r2SCAN with HSE06 band edges run on P3Sr (space group C2/m, No. 12), substitutional carbon on the phosphorus site, 4i site at (0.33, 0, 0.34), under the growth conditions most favorable for the defect (remark: further charges may be stable) finished: formation energy ΔEf with the Fermi level at the center of the bandgap = 1.99 eV
DFT (r2SCAN) run on barium iodide (space group P4_2/mnm, No. 136) finished: ρ_calc = 3.80 g/cm3, E_compound − E_competing phases = 65 meV per atom, cohesive energy = 3.54 eV atom⁻¹ [observed: BaI2 (C23, Pnma): density = 5.15 g/cm³; BaI2 (Pnma): cohesive energy = 3.55 eV per atom (heats of formation)]
DFT (r2SCAN) run on Ag2Pd4Pt5 (space group C2/m, No. 12) finished: maximum ρλ over the transport axes = 18.2 ×10⁻¹⁶ Ω m²
DFT (r2SCAN) run on Fe2Mn6Pd (space group C2/m, No. 12), biaxially strained by +0.8% in the (001) plane (remark: not the ground state; doubtful) finished: net spin moment = 0.27 μB per atom
DFT (r2SCAN) run on PrZr3F15 (space group R3m) finished: average self-force constant of Pr = 288 N/m, average self-force constant of Zr = 434 N/m, average self-force constant of F = 123 N/m
r2SCAN+rVV10 run on C6H4O4N2·H2O (space group P-1) finished: theoretical Eg = 2.62 eV
DFT (r2SCAN) run on CaCu4Ni (space group P-6m2, No. 187) (remark: metallic, and in good metals electrons carry most of the heat) finished: electron thermal conductivity ke at 300 K (WF law) = 100 W/(m·K), Pugh's ductility index (B/G) = 2.19, longitudinal wave speed cL = 5.16 km s⁻¹, shear wave velocity = 2.75 km s⁻¹, Debye-averaged speed of sound = 3.07 km s⁻¹, θD = 376 K, glass limit of κ_lat = 1.0 W/(m·K)
DFT (r2SCAN) run on Y2AsN (space group R-3m) finished: ρ_calc = 5.77 g/cm3, E_compound − E_competing phases = 226 meV per atom, cohesive energy = 5.64 eV atom⁻¹, electronic density of states at the Fermi level N(EF) = 0.12 per eV per atom
DFT (r2SCAN) run on AuPt6Rh (space group C2/m, No. 12) finished: magnetic Curie temperature = 361 K, magnetic ordering temperature in the mean-field approximation = 495 K, Curie-Weiss temperature θCW = 457 K, total magnon bandwidth W_mag = 768 meV
DFT (r2SCAN) run on Mg2Ag3Ga (space group Cmmm) finished: unscreened free-carrier plasma energy ħω_p = 7.12 eV, minimum Drude plasma frequency over polarization directions = 6.34 eV, position of the lowest plasmon resonance = 9.55 eV, plasmonic figure of merit −ε′/ε″ at 633 nm = 1.0, absorptance averaged over the solar spectrum in the opaque limit = 22 %, luminous transmittance of a 10 nm thick film = 23 %
DFT (PBEsol) run on CsCrTe2 (space group R3m), at 2 GPa finished: volume change = -4.797 %
r2SCAN+rVV10 run on Hg4I (space group C2/m, No. 12) finished: V/N = 29.2 Å^3/atom
r2SCAN+U run on BiCuO2 (space group C2/c, No. 15) finished: shear modulus = 14 GPa, E = 36 GPa
DFT (r2SCAN) run on CaN8Si6 (space group Imm2, No. 44) finished: theoretical Eg = 3.70 eV
r2SCAN with hybrid band edges run on gallium nitride channel with an amorphous Mg2Y2O5 dielectric (remark: a learned potential made the glass; this method failed a lab check: barrier for electrons) finished: conduction band step from GaN to Mg2Y2O5 = 1.231 eV
hybrid DFT (HSE06) run on α-cadmium(II) sulfate (space group Pmn2_1, No. 31), pressure: 2 GPa finished: theoretical Eg = 5.31 eV